DFT results

crystal & symmetry & method & result \\
\hline
HfRhPd2 & P4/mmm, tetragonal & r²SCAN & conventional cell volume 62.00 Å³; number of formula units Z 1; volume per atom 15.50 Å³ \\
AgCuAl2S4 & I-42m, tetragonal & r2SCAN+rVV10 & conventional cell volume (16 atoms) 311.8 Å³; volume per atom 19.49 Å³ \\
V4W3 & C2/m, monoclinic & PET-MAD-S 1.6 (machine-learned potential) & conventional cell volume 203.4 Å³; number of formula units Z 2; volume per atom 14.53 Å³ \\
TaNiCuZn & F-43m & r²SCAN & conventional cell volume 210.1 Å³; number of formula units Z 4; volume per atom 13.13 Å³ \\
Zn5OS4 & P1, triclinic & r²SCAN & conventional cell volume 726.4 Å³; number of atoms in the cell 40; volume per atom 18.16 Å³ \\
HgInGaSe4 & Aem2, orthorhombic & MACE-MPA-0 (machine-learned potential) & conventional cell volume 807.7 Å³; number of atoms in the cell 28 \\
B3 ZnO & - & GGA-PBEsol & conventional cell volume 94.74 Å³; number of atoms in the cell 8 \\
Hf5Au3 & P4/mmm, tetragonal & GGA-PBEsol & conventional cell volume (Z = 1) 156.6 Å³; volume per atom 19.58 Å³ \\